DFT results

| Crystal | Space group | Functional | L* (CIELAB colour) | Colour parameter a* | Yellowness (b*) | Metric chroma C*_ab |
|---|---|---|---|---|---|---|
| Y-Mg-Pd-In compound YMgPd2In4 | Amm2, orthorhombic | r2SCAN meta-GGA | 80 | 0.00 | 0.00 | 0.00 |
| Lu3C2H | Immm, orthorhombic | r2SCAN meta-GGA | 65 | 1 | 1 | 1 |
| Ti2Nb2Co | I4/mmm | r2SCAN meta-GGA | 82 | 3 | 3 | 4 |
| hafnium niobium boride (Hf2NbB2) | P4/mbm, tetragonal | r2SCAN meta-GGA | 74 | 3 | 5 | 6 |
| La-In-Bi compound La2In3Bi3 | Pmmm, orthorhombic | r²SCAN+rVV10 | 84 | 2 | 4 | 4 |
| scandium gallium germanide (ScGaGe) | Cmcm, orthorhombic | r2SCAN meta-GGA | 80 | -1 | 1 | 2 |
| rhodium platinum antimonide (Rh2PtSb) | Immm, orthorhombic | r2SCAN meta-GGA | 82 | 2 | 3 | 3 |
| Mg-In-Sn compound Mg4In4Sn5 | I4/m, tetragonal | r2SCAN meta-GGA | 94 | 0.00 | 0.00 | 0.00 |